With r2SCAN meta-GGA, we obtain for LaRh3Si7 (space group R-3c, no. 167) an optical dielectric constant (real part, 633 nm) of 17 and an imaginary part of the relative permittivity at 633 nm of 18.

Calculations on VCrCo (space group P4/nmm, no. 129) with r2SCAN meta-GGA yield an optical dielectric constant (real part, 633 nm) of 12 and an imaginary part of the relative permittivity at 633 nm of 34.

Calculations on ScZrCoRu (space group F-43m, no. 216) with r2SCAN meta-GGA yield an optical dielectric constant (real part, 633 nm) of 9.7 and an imaginary part of the relative permittivity at 633 nm of 21.

Calculations on ErH3 (space group P-3c1, no. 165) with r2SCAN meta-GGA yield an optical dielectric constant (real part, 633 nm) of 8.8 and an imaginary part of the relative permittivity at 633 nm of 0.26.

Calculations on SrNiAl3 (space group Pnma) with r2SCAN meta-GGA yield an optical dielectric constant (real part, 633 nm) of 1.1 and an imaginary part of the relative permittivity at 633 nm of 21.

With r2SCAN meta-GGA, we obtain for Ti3Ni2Cu3 (space group P-62m, no. 189) an optical dielectric constant (real part, 633 nm) of 0.21 and an imaginary part of the relative permittivity at 633 nm of 22.

Calculations on K2Mg5Sn3 (space group I4/mmm, no. 139) with r2SCAN meta-GGA yield an optical dielectric constant (real part, 633 nm) of 20 and an imaginary part of the relative permittivity at 633 nm of 23.

Calculations on VRe (space group Pm-3m, no. 221) with r2SCAN meta-GGA yield an optical dielectric constant (real part, 633 nm) of 6.9 and an imaginary part of the relative permittivity at 633 nm of 24.

Calculations on DyPdSb (space group P6_3mc, no. 186) with r2SCAN meta-GGA yield an optical dielectric constant (real part, 633 nm) of 18 and an imaginary part of the relative permittivity at 633 nm of 13.

Calculations on Nb7Mo5 (space group Cmmm, no. 65) with r2SCAN meta-GGA yield an optical dielectric constant (real part, 633 nm) of -3.2 and an imaginary part of the relative permittivity at 633 nm of 26.

Calculations on Sc5SiS5 (space group C2/m) with r2SCAN meta-GGA yield an optical dielectric constant (real part, 633 nm) of 5.8 and an imaginary part of the relative permittivity at 633 nm of 6.9.

Calculations on Ta3BC2 (space group I4/mmm) with r2SCAN meta-GGA yield an optical dielectric constant (real part, 633 nm) of 3.7 and an imaginary part of the relative permittivity at 633 nm of 8.7.